Compound  Symmetry  Functional  Result
Zr3Cu  P4/mmm  HSE06  volume of the conventional unit cell (Z = 1) 81.57 Å³
Tl2Au4Se3  Pmmn  optB86b-vdW  volume of the conventional unit cell (18 atoms) 456.8 Å³
Ca4Bi2O  I4/mmm  LDA  volume of the conventional unit cell (Z = 2) 345.6 Å³
V4WGaC4  P-6m2  r²SCAN  volume of the conventional unit cell (Z = 1) 103.3 Å³
Ba3Sr5Mg  Imm2  r²SCAN  volume of the conventional unit cell (18 atoms) 967.1 Å³
In5P2As3  R3m  r²SCAN  volume of the conventional unit cell (hexagonal axes) 821.2 Å³; number of atoms in the cell 30; volume per atom 27.37 Å³
CoCuSn4  P4/mmm  PET-OMat-S (machine-learned potential)  volume of the conventional unit cell 127.4 Å³; number of atoms in the cell 6
PbSnS2  R-3m  MS1  volume of the conventional unit cell (hexagonal axes) 308.8 Å³; number of atoms in the cell 12
V4MnIr5  P4/mmm  r²SCAN  volume of the conventional unit cell 139.3 Å³; number of formula units Z 1
LiCaCl3  R-3c  r2SCAN+rVV10  volume of the conventional unit cell (hexagonal axes, 30 atoms) 740.7 Å³; volume per atom 24.69 Å³
LiAgSc2S4  I-4  r2SCAN+D3(BJ)-ATM  volume of the conventional unit cell (16 atoms) 370.0 Å³
Rb3AlSb2  Ibam  r2SCAN+rVV10  volume of the conventional unit cell (Z = 4) 967.0 Å³
Zr5Ni2Pt  P-4m2  SevenNet-0 (machine-learned potential)  volume of the conventional unit cell (Z = 1) 146.1 Å³
CaPbFeGaO5  P2_12_12_1  r2SCAN+U  volume of the conventional unit cell 474.1 Å³; number of atoms in the cell 36
TiGeSi  Fdd2  PBEsol  volume of the conventional unit cell (Z = 8) 352.1 Å³; volume per atom 14.67 Å³
Pb2Si3C3Sn2  R3m  LDA  volume of the conventional unit cell (hexagonal axes, 30 atoms) 530.9 Å³